Al9Ba3Pd2 (No. 71) by r²SCAN => NN Pd–Al separation 2.55 angstrom, Al–Al nearest-neighbor distance 2.70 angstrom, NN Ba–Al separation 3.44 angstrom, Ba–Ba nearest-neighbor distance 3.76 angstrom
Tl2Zn3TcF12 (R-3m) by r²SCAN => NN Tc–F separation 1.94 angstrom, NN Zn–F separation 1.97 angstrom, NN Tl–F separation 2.81 angstrom
AlB4P4Sb (No. 44) by r²SCAN => bulk elastic modulus 132 GPa
scheelite-type potassium pertechnetate by Boltzmann equation in r2SCAN => relative coherence contribution to the lattice thermal conductivity at 300 K (BTE, r2SCAN) 24.85 %, max/min LTC anisotropy at 300 K (DFT-r2SCAN + BTE) 1.02, lattice contribution to the thermal conductivity along the least conducting axis at 300 K, calculated by solving the BTE with the r²SCAN functional 0.89 W/m·K, r2SCAN BTE mode-averaged phonon linewidth normalized by frequency at 300 K 6.38 %, r2SCAN direction-averaged lattice thermal conductivity κ_L at 300 K 0.905 W/m·K
Cu2Eu3Se4 (No. 2) by HSE => volume 26.0 Å3/atom
CoCu2Pd4Pt2 (No. 44) by mBEEF => net magnetization 0.34 μB/atom
Co2O6Sr3 (No. 64) by r2SCAN+U => volume 13.7 Å3/atom
Ga7BN8 (Cm), Ga 2p3/2 core level by HSE => E_B referred to the valence-band maximum (VBM) 1112.43 eV
zinc-blende BeS (F-43m), -0.5% biaxial strain in the (111) plane by r²SCAN => lowest optical-branch frequency at the BZ center (negative for an imaginary mode) 558.6 cm-1, Tr(κ_L)/3 at 300 K 158.2 W/m·K, phonon thermal conductivity κ_ph in the plane normal to c at 300 K 156.8 W/m·K, κ_L,c(300 K) 160.8 W/m·K, isotopically pure lattice thermal conductivity κ_pure at 300 K, averaged over x, y and z 172.5 W/m·K
Co2MgNb(110) surface (No. 123), 6.4 Å film by HSE => calculated energy gap 0.00 eV
BaCuO6Te2 (No. 15) by r2SCAN+U => electric field gradient V_zz at Ba 4.76 ×10²¹ V/m², Ba quadrupolar asymmetry parameter η_Q 0.66, magnitude of the Ba quadrupole coupling constant 27.2 MHz, highest NQR transition frequency for Ba 14.5 MHz, electric field gradient V_zz at Cu -7.18 ×10²¹ V/m², Cu quadrupolar asymmetry parameter η_Q 0.14
C4H17B11 (No. 11) by r2SCAN+rVV10 => electron effective mass m_n* (density of states) 8.8 m0, effective conduction band density of states (300 K) 6.6e+20 cm^-3, energy separation between the two lowest conduction bands 0.00 eV, valence-band hole effective mass 2.6 m0, valence band DOS mass 4.0 m0, N_V (300 K) 2e+20 cm^-3